Computed values

1. PtIn6Ge2O9 (space group Fm-3m), donors: 40, acceptors: 10, bias: 0.3, permittivity: 13.4: HSE06 with spin-orbit coupling, on the junction's k-mesh calculated Eg of the junction material (with SOC) 2.48 eV